- Al2Cu2PtRhTi2 in No. 115: DFT-HSE06 unit cell volume (Z = 1) 112.4 Å³
- LaPO4 in No. 121: DFT-r2SCAN unit cell volume 163.9 Å³, number of atoms in the cell 12
- Li2ClI in R-3m: DFT (LDA) unit cell volume (hexagonal axes) 241.6 Å³, number of formula units Z 3, volume per atom 20.13 Å³
- AuBa2O3 in No. 71: r2SCAN+rVV10 unit cell volume 217.6 Å³, number of atoms in the cell 12, volume per atom 18.13 Å³
- Mn3AlAs3 in C2221: r2SCAN+rVV10 unit cell volume 2947 Å³, number of atoms in the cell 140
- CaBa2F6 in No. 139: vdW-DF2 unit cell volume (Z = 2) 315.8 Å³
- anti-CdI2-type Ti2O: DFT (LDA) unit cell volume 34.71 Å³, number of atoms in the cell 3, volume per atom 11.57 Å³
- Pd2Rh2V in No. 63: DFT-r2SCAN unit cell volume (Z = 4) 279.8 Å³
- Pd3Co3Ni in I4mm: DFT-r2SCAN unit cell volume (14 atoms) 176.8 Å³
- AuBSe2 in No. 156: DFT-PBE unit cell volume (4 atoms) 85.09 Å³
- MoB4 in No. 71: HISS unit cell volume (10 atoms) 82.99 Å³, volume per atom 8.299 Å³
- InYSe3 in No. 8: rev-vdW-DF2 unit cell volume (10 atoms) 288.1 Å³
- FeZrPrGe4 in No. 63: DFT-PBE unit cell volume (28 atoms) 544.6 Å³
- C12H18Cd2Cl4N6Te2 in No. 2: PET-OMat-S+D3(BJ) (machine-learned potential) unit cell volume 561.6 Å³, number of formula units Z 1
- TaSiC2 in No. 160: PET-OMat-S (machine-learned potential) unit cell volume (hexagonal axes) 148.9 Å³, number of atoms in the cell 12, volume per atom 12.40 Å³
- Co2CrB4 in No. 71: HISS unit cell volume 102.3 Å³, number of formula units Z 2, volume per atom 7.304 Å³
- wolframite TaInO4: DFT-r2SCAN unit cell volume 145.1 Å³, number of atoms in the cell 12
- G-phase Co16Ta6Ge7: DFT-r2SCAN unit cell volume (116 atoms) 1451 Å³, volume per atom 12.51 Å³
- 3R-CaSi2: rev-vdW-DF2 unit cell volume (hexagonal axes) 199.5 Å³, number of formula units Z 3
- Bi4PdRh in No. 8: DFT-r2SCAN unit cell volume 307.1 Å³, number of formula units Z 2
- Co2Lu2O3Se2 in No. 139: PET-OMat-S (machine-learned potential) (remark: not the ground state) unit cell volume (Z = 2) 282.3 Å³
- Pd8TeS in P-4: rSCAN unit cell volume 160.0 Å³, number of atoms in the cell 10, volume per atom 16.00 Å³
- Nb5Sr4O15 in No. 12: r2SCAN+rVV10 unit cell volume 638.4 Å³, number of formula units Z 2, volume per atom 13.30 Å³
- PtSrSi3 in No. 107: DFT-r2SCAN unit cell volume 184.9 Å³, number of atoms in the cell 10